Calculated properties

Q: What does PBEsol give for Zn4SeS2Te in I-4 (-1% biaxial strain in the (100) plane)?
A: The lowest optical phonon at the zone centre (negative if imaginary) is 69.48 cm⁻¹, the mean electronic relative permittivity is 7.261 and the long-wavelength refractive index (mean over directions) is 2.695.

Q: What does r2SCAN+U give for CuCm2(SO4)2(TeO3)2 in P-1?
A: The energy above hull is 0.0 meV/atom, the density is 6.22 g/cm³, the net moment is 0.00 μB per formula unit and the formation energy with spin-orbit coupling is -2.001 eV/atom.

Q: What does r²SCAN give for KNaSeO4 in I-4?
A: The calculated least direct gap is 4.72 eV.

Q: What does r2SCAN+rVV10 give for ZnIn2SeS3 in P1 (at 300 K)?
A: The lattice thermal conductivity within one 100 nm grain (a) is 3.1 W/(m K), the lattice thermal conductivity within one 100 nm grain (b) is 3.0 W/(m K) and the lattice thermal conductivity within one 100 nm grain (c) is 3.5 W/(m K).

Task: estimate the r2SCAN+rVV10 result for Pb2CdI6 in P-31m.
Answer: mean phonon frequency (Pb) 60 cm-1, mean phonon frequency (Cd) 74 cm-1 and mean phonon frequency (I) 72 cm-1

Q: What does r²SCAN give for Sr8GaSn2 in C2/m?
A: The mean Bader basin volume (Sr) is 29.0 Å³, the mean Bader basin volume (Ga) is 72.5 Å³ and the mean Bader basin volume (Sn) is 67.6 Å³.

Task: estimate the r2SCAN+D3(BJ) result for V2MoTe6 in C2/m (-2.25% uniaxial strain along [010], other dimensions held).
Answer: density of states within about 0.2 eV of the Fermi level 0.375 states/eV per atom, energy relative to the unstrained cell 5.017 meV/atom and uniaxial stress, positive in tension -2.808 GPa

Q: What does r²SCAN give for TiIrRuCu in Pmmm?
A: The density is 12.41 g/cm³, the mean distance to the nearest neighbour is 2.634 Å, the lattice constant a is 3.578 Å, the lattice constant b is 3.868 Å, the lattice constant c is 3.915 Å and the mean distance from the Ru site to its 12 nearest neighbours is 2.679 Å.

Q: What does r2SCAN+rVV10 give for AgCuPSe4 in I-4 (remark: metallic, and in good metals electrons carry most of the heat)?
A: The bulk over shear modulus is 5.17, the longitudinal sound speed is 2.92 km/s, the transverse sound speed is 1.15 km/s, the mean sound speed is 1.30 km/s, the Debye temperature is 134 K and the minimum lattice thermal conductivity is 0.35 W/(m K).

Q: What does SCAN give for Ca3W2N6 in I4/mmm?
A: The calculated band gap is 0.00 eV.

Q: What does r²SCAN give for Sc7Rh2Se2 in Imm2?
A: The mean Bader charge (Sc) is 1.34 e, the mean Bader charge (Rh) is -3.04 e and the mean Bader charge (Se) is -1.65 e.

Task: estimate the r2SCAN with HSE06 band edges result for Co replacing Zn (Co_Zn) in zinc(II) oxide (ZnO) (remark: further charges may be stable).
Answer: unpaired electrons (charge +1) 4 and unpaired electrons (charge 0) 3

Task: estimate the HSE06 on a learned potential's paths result for Ge vacancy diffusion in hexagonal GST-124 (ion charge: 2, path: the easiest).
Answer: migration barrier 1.29 eV

Task: estimate the r²SCAN result for Rb2H2P2O6·2H2O in P21/c.
Answer: energy above hull 56 meV/atom, cohesive energy 4.19 eV/atom and density 2.68 g/cm³

Task: estimate the r2SCAN+U result for Ca8La8Mn7Fe8ZrO48 in P1.
Answer: shear modulus 93 GPa and Young's modulus 238 GPa

Q: What does r²SCAN give for Sr2PdIn2 in C2/m?
A: The plasma frequency is 3.31 eV, the rms Fermi velocity is 4.85 ×10⁵ m/s, the resistivity times mean free path is 23.7 ×10⁻¹⁶ Ω m², the lowest plasma frequency is 1.82 eV, the highest plasma frequency is 4.71 eV and the resistivity times mean free path along best axis is 12.7 ×10⁻¹⁶ Ω m².

Q: What does r2SCAN+U give for CsPuVCl6 in P312?
A: The electrons per atom (filled shells, Cs 5p) is 6.0, the band centre from the valence band top (filled shells, Cs 5p) is -8.02 eV, the electrons per atom (filled shells, Pu 6d) is 1.7, the electrons per atom (filled shells, Pu 5f) is 5.2, the band centre from the valence band top (filled shells, Pu 5f) is -1.04 eV and the electrons per atom (filled shells, V 3d) is 3.6.

Task: estimate the r²SCAN result for BaPd3Sn2 in P6mm.
Answer: width of hyperbolic range 0.00 eV and mean interband ε2 from 800 to 2500 nm 32

Task: estimate the r2SCAN+rVV10 result for VSbS3 in Pnma.
Answer: effective density of valence states at 300 K 1e+19 per cm³, distance to the next valence band of its spin 0.16 eV and distance to the valence top of the other spin 0.75 eV

Task: estimate the r²SCAN result for BaPd4Ge4 in I4/m.
Answer: interband ε2 (0.5 eV) 27, interband ε2 (0.75 eV) 33, interband ε2 (1 eV) 36, interband ε2 (1.25 eV) 38, interband ε2 (1.5 eV) 37 and interband ε2 (2 eV) 22

Task: estimate the r2SCAN with HSE06 band edges result for a S-on-Zn antisite defect (S_Zn) in CdZn3S4 in P-43m.
Answer: unpaired electrons (charge +2) 0.00, unpaired electrons (charge +1) 1, unpaired electrons (charge 0) 0.00, unpaired electrons (charge -1) 1 and unpaired electrons (charge -2) 0.00

Q: What does r2SCAN + spin-orbit coupling give for holes in SrNb6O16 in Amm2?
A: The highest power factor over relaxation time (300 K) is 7.9 ×10¹⁰ W/(m K² s), the highest power factor over relaxation time (600 K) is 16 ×10¹⁰ W/(m K² s) and the highest power factor over relaxation time (900 K) is 28 ×10¹⁰ W/(m K² s).

Task: estimate the r2SCAN+U result for CsNp(PO4)2 in P-3.
Answer: magnetic moment 0.17 μB/atom

Q: What does LDA give for Cu2CdSiTe2S2 in Fmm2 (remark: doubtful: it includes the strain energy of another functional's geometry)?
A: The formation energy is -0.28 eV/atom.

Q: What does r2SCAN+U give for CuFeCrO4 in P4122?
A: The energy above hull is 25 meV/atom and the density is 5.38 g/cm³.

Q: What does r²SCAN give for CuPtF6 in Cc?
A: The sizes of spin moments (with spin-orbit coupling, Cu) is 0.77 μB and the net spin moment (with spin-orbit coupling) is 0.99 μB per formula unit.

Q: What does r²SCAN give for BaPd3In2 in P6/mmm?
A: The states at the Fermi level is 0.26 per eV per atom.

Task: estimate the r²SCAN result for CuInHfTe2S in Cmcm.
Answer: field gradient Vzz (Cu) 2.56 ×10²¹ V/m², field gradient's asymmetry (Cu) 0.73, quadrupole coupling size (Cu) 13.6 MHz, highest NQR line (Cu) 7.39 MHz, field gradient Vzz (In) -5.75 ×10²¹ V/m² and field gradient's asymmetry (In) 0.31

Q: What does r2SCAN+rVV10 and r2SCAN give for Sn3GeSe4 in Pm?
A: The elastic constant (C44) is 18.2 GPa, the elastic constant (C55) is 21.0 GPa, the elastic constant (C66) is 35.9 GPa, the elastic constant (C15) is -0.6 GPa, the elastic constant (C25) is 1.0 GPa and the elastic constant (C35) is 1.2 GPa.

Task: estimate the r2SCAN+U result for BaTm2NiO5 in Immm.
Answer: elastic constant (C11) 308 GPa, elastic constant (C12) 53.6 GPa, elastic constant (C13) 124 GPa, elastic constant (C22) 305 GPa, elastic constant (C23) 76.0 GPa and elastic constant (C33) 266 GPa

Q: What does r²SCAN give for FeNi2Ir in P4/mmm?
A: The volume is 12.0 Å³/atom.

Measurements on K3Cr2Cl9 (phase not stated) find a formation enthalpy of -568 kcal/mol.
Q: What does r2SCAN+U+rVV10 give for K3Cr2Cl9 in P63/m?
A: The formation energy is -1.81 eV/atom.